[DFT (PBEsol)] LaAs2 in P21/c: volume of the unit cell (Z = 4) = 290.4 Å³
[DFT (r2SCAN)] rhombohedral ordered Ba0.5Ca0.5CO3 in R32, rhombohedral: volume of the unit cell (hexagonal axes, 30 atoms) = 424.2 Å³